Calculated properties

compound & space group & method & result \\
\hline
rhombohedral RuCo₄NiTi₂ & #166 & GGA-PBEsol & conventional cell volume (hexagonal axes) 286.2 Å³; number of atoms in the cell 24; volume per atom 11.92 Å³ \\
wurtzite ZnO & - & MACE-MPA-0+D3(BJ) (machine-learned potential) & conventional cell volume (4 atoms) 48.62 Å³ \\